Simulation summary

Compound, Space group, Case, Method, Remark, Result
rutile titania, -, H-on-O substitution (HO), DD-RSH-CAM, further charges may be stable, "PL FWHM (300 K, hole capture, initial charge 0) 0.76 eV"
Ca2BiVO6, Cmc21, Bi vacancy, r²SCAN with HSE06 band edges, -, photoluminescence linewidth at 300 K for recombination of a conduction-band electron with the defect in charge state -2 0.56 eV
BeSnAsP, "I212121, No. 24", vacancy on the P sublattice (VP), r²SCAN with HSE06 band edges, -, "PL FWHM (300 K, hole capture, initial charge -1) 0.25 eV"
calcium oxalate, "Pmna, No. 53", "F-on-O substitution (FO), 4h site at (0, 0.47, 0.18)", r²SCAN with HSE06 band edges, -, "PL FWHM (300 K, hole capture, initial charge 0) 1.01 eV"
molybdenum ditelluride, "P-6m2, No. 187", "Mo antisite on the Te site (MoTe), 2g site at (0, 0, 0.24)", r²SCAN+rVV10 with HSE06 band edges, further charges may be stable, "PL FWHM (300 K, hole capture, initial charge -1) 0.21 eV"
BaCu2O2, "I41/amd, No. 141", N-on-O substitution (NO), r²SCAN with HSE06 band edges, -, "PL FWHM (300 K, hole capture, initial charge -1) 0.37 eV"
Ba3HfF10, "Cmcm, No. 63", "vacancy on the F sublattice (VF), site (0, 0.4, 0.04), multiplicity 8, Wyckoff letter f", r²SCAN with HSE06 band edges, -, "PL FWHM (300 K, hole capture, initial charge 0) 0.82 eV"
Ca2Ti3O8, "C2/m, No. 12", "Nb-on-Ti substitution (NbTi), 4h site at (0, 0.27, 0.5)", r²SCAN with HSE06 band edges, further charges may be stable, "PL FWHM (300 K, hole capture, initial charge 0) 0.65 eV"